Computed values

According to r2SCAN, CdSiN2 [Pna21] has an E_f of -0.7 eV per atom.
At the r2SCAN level, SiOF2 [Ama2, No. 40] shows an E_f of -3.3 eV per atom.
At the r2SCAN level, Th3Tl5 [Cmcm, No. 63] shows an E_f of -0.3 eV per atom.
At the r2SCAN level, TaGaC [P3m1, No. 156] shows an E_f of -0.4 eV per atom.
At the PBEsol level, Lu2Co3NiSi4 [I212121, No. 24] shows an E_f of -0.9 eV per atom.
At the MS0 level, TiZrGe [Ima2, No. 46] (remark: doubtful: it includes the strain energy of another functional's geometry) shows an E_f of -0.7 eV per atom.
At the r2SCAN level, Ta4Nb3Pt [P4/mmm, No. 123] shows an E_f of -0.3 eV per atom.
According to rev-vdW-DF2, WP2 [Cmce, No. 64] has an E_f of 0.1 eV per atom.
At the PBEsol level, Sb2As5P5 [Pc, No. 7] ((2+2) SL) shows an E_f of 0.1 eV per atom.
At the r2SCAN+rVV10 level, Ag2MgSiTe4 [I-42m, No. 121] shows an E_f of -0.3 eV per atom.
At the r2SCAN level, CuCo5Se8 [F-43m, No. 216] shows an E_f of -0.4 eV per atom.
At the rVV10 level, CFN [I4mm] shows an E_f of -0.1 eV per atom.
At the r2SCAN level, ScTi2N [Cmmm] shows an E_f of -1.0 eV per atom.
According to r2SCAN+rVV10, La4AlSbN [Cmcm, No. 63] has an E_f of -1.0 eV per atom.
At the r2SCAN+rVV10 level, Ca3Zn2Sb4 [C2/m] shows an E_f of -0.8 eV per atom.
According to r2SCAN+rVV10, Cs6Au2I2Cl [C2/m, No. 12] has an E_f of -1.1 eV per atom.
At the PBEsol level, Pt6Zn2Pb3Sb [Pm, No. 6] shows an E_f of -0.3 eV per atom.
According to MS1, MgLa2ZrO6 [C2/m, No. 12] has an E_f of -3.5 eV per atom.
According to SCAN, Ir3Au [R-3m, No. 166] (remark: doubtful: it includes the strain energy of another functional's geometry) has an E_f of 0.2 eV per atom.
At the r2SCAN+rVV10 level, Cs2CuICl6 [I4/mmm, No. 139] shows an E_f of -1.3 eV per atom.
According to r2SCAN+rVV10, K3Tl2AgCl6 [C2/m, No. 12] has an E_f of -1.6 eV per atom.
According to PBEsol, Sb2Al2N3P [P3m1, No. 156] has an E_f of -0.4 eV per atom.
At the r2SCAN level, La4Zn3 [R-3m, No. 166] shows an E_f of -0.2 eV per atom.
At the r2SCANh level, Ca4Hf3O10 [Cmce] shows an E_f of -3.4 eV per atom.